Simulation summary

Calculations on V4GaS8 (space group F-43m) with SevenNet-0 (machine-learned potential) yield a cell volume (52 atoms) of 923.8 Å³.

Calculations on double perovskite Ba2ZnWO6 with SevenNet-l3i5 (machine-learned potential) yield a unit cell volume (Z = 4) of 562.9 Å³.